DFT results

monoclinic In₂GaAlP₃Sb (Cm); WC (remark: doubtful: it includes the strain energy of another functional's geometry); energy relative to the composition-weighted average of In₃AlP₃Sb and Ga₃AlP₃Sb in their R3m forms 10.82 meV/atom
HgBe3Te4 (P-4m2), interstitial H; the study of a defect (r²SCAN+rVV10, against HSE06's band edges); energy of formation of the defect with the Fermi energy at the gap centre, in the growth limit that favours it 1.54 eV
diamond cubic Si, complex formed by Ge on a lattice site and Ge on a lattice site; r2SCAN; binding energy of the complex for (Ge_{Si}–Ge_{Si})× formed from Ge_{Si}× + Ge_{Si}× (> 0 is attractive) 0.00 eV
cubic Tl₆MnCl₈ (Fm3̄m); r²SCAN+U+rVV10; average manganese spin moment with its induced spin polarisation included 5 Bohr magnetons